First-principles data

r²SCAN gives Zr2CuGa3 [Fmmm] a wavelength at the reflectance minimum of 460 nm and a reflectivity at the bottom of the spectral dip of 44 %.

r²SCAN gives RuNbLa [P4/nmm] a wavelength at the reflectance minimum of 440 nm and a reflectivity at the bottom of the spectral dip of 52 %.

r²SCAN predicts that Ni2Mg3Ge [Fd-3m] has a wavelength at the reflectance minimum of 480 nm and a reflectivity at the bottom of the spectral dip of 57 %.

r²SCAN gives PdRuHf2 [Fm-3m] a wavelength at the reflectance minimum of 550 nm and a reflectivity at the bottom of the spectral dip of 36 %.

r²SCAN gives YPt4Sn12 [Im-3] a wavelength at the reflectance minimum of 670 nm and a reflectivity at the bottom of the spectral dip of 57 %.

r²SCAN gives GaAg2BaS4 [I222] a wavelength at the reflectance minimum of 540 nm and a reflectivity at the bottom of the spectral dip of 13 %.

r²SCAN predicts that AlAg2SrSi [Imm2] has a wavelength at the reflectance minimum of 560 nm and a reflectivity at the bottom of the spectral dip of 44 %.

r²SCAN predicts that Ca2Ni4As3P [P-4m2] has a wavelength at the reflectance minimum of 440 nm and a reflectivity at the bottom of the spectral dip of 30 %.

r²SCAN gives Cu2RhTa [I-4m2] a wavelength at the reflectance minimum of 420 nm and a reflectivity at the bottom of the spectral dip of 47 %.

r²SCAN+rVV10 predicts that Ga2AgTe4 [P-42m] has a wavelength at the reflectance minimum of 740 nm and a reflectivity at the bottom of the spectral dip of 20 %.

r²SCAN+rVV10 gives InLa4Te2Se [P2/m] a wavelength at the reflectance minimum of 420 nm and a reflectivity at the bottom of the spectral dip of 21 %.

r²SCAN gives Nb2ScMgN4 [P2/m] a wavelength at the reflectance minimum of 510 nm and a reflectivity at the bottom of the spectral dip of 24 %.

r²SCAN predicts that AlIr5Ta4 [Pmmm] has a wavelength at the reflectance minimum of 720 nm and a reflectivity at the bottom of the spectral dip of 43 %.

r²SCAN+rVV10 gives Bi4Y3La [Cmmm] a wavelength at the reflectance minimum of 490 nm and a reflectivity at the bottom of the spectral dip of 40 %.

r²SCAN predicts that CuLa5 [P4/mmm] has a wavelength at the reflectance minimum of 610 nm and a reflectivity at the bottom of the spectral dip of 62 %.

r²SCAN predicts that GaZn2CaSi [I-4m2] has a wavelength at the reflectance minimum of 480 nm and a reflectivity at the bottom of the spectral dip of 55 %.

r²SCAN predicts that La2CoInGa [P4/mmm] has a wavelength at the reflectance minimum of 610 nm and a reflectivity at the bottom of the spectral dip of 51 %.

r²SCAN predicts that Sr2PdZn3 [Pmm2] has a wavelength at the reflectance minimum of 650 nm and a reflectivity at the bottom of the spectral dip of 61 %.

r²SCAN predicts that Fe8Cr [I4/mmm] has a wavelength at the reflectance minimum of 390 nm and a reflectivity at the bottom of the spectral dip of 51 %.

r²SCAN gives Pd3SrTe [I4mm] a wavelength at the reflectance minimum of 690 nm and a reflectivity at the bottom of the spectral dip of 44 %.

r²SCAN gives Pt6Sc5Ca [Cmmm] a wavelength at the reflectance minimum of 400 nm and a reflectivity at the bottom of the spectral dip of 19 %.

r²SCAN gives Zn2Au3Sr [P6/mmm] a wavelength at the reflectance minimum of 430 nm and a reflectivity at the bottom of the spectral dip of 43 %.

r²SCAN gives RuCo7 [Fm-3m] a wavelength at the reflectance minimum of 420 nm and a reflectivity at the bottom of the spectral dip of 57 %.

r²SCAN gives Mg2AlSn [I4/mmm] a wavelength at the reflectance minimum of 740 nm and a reflectivity at the bottom of the spectral dip of 67 %.

r²SCAN gives Au3Sr2Ge [Pmm2] a wavelength at the reflectance minimum of 470 nm and a reflectivity at the bottom of the spectral dip of 43 %.

r²SCAN predicts that Sn2Cu5S7 [C2] has a wavelength at the reflectance minimum of 460 nm and a reflectivity at the bottom of the spectral dip of 20 %.

r²SCAN predicts that Zn16AgSc2 [R3m] has a wavelength at the reflectance minimum of 600 nm and a reflectivity at the bottom of the spectral dip of 54 %.

r²SCAN predicts that GaCuCoTi [F-43m] has a wavelength at the reflectance minimum of 440 nm and a reflectivity at the bottom of the spectral dip of 42 %.

r²SCAN gives Al3Co [Pnma] a wavelength at the reflectance minimum of 600 nm and a reflectivity at the bottom of the spectral dip of 46 %.

r²SCAN predicts that GaAgCaSr [F-43m] has a wavelength at the reflectance minimum of 630 nm and a reflectivity at the bottom of the spectral dip of 42 %.

r²SCAN predicts that ZnPt2Ba [R-3m] has a wavelength at the reflectance minimum of 440 nm and a reflectivity at the bottom of the spectral dip of 40 %.

r²SCAN predicts that Pt12Mg3Si [P4/mmm] has a wavelength at the reflectance minimum of 700 nm and a reflectivity at the bottom of the spectral dip of 59 %.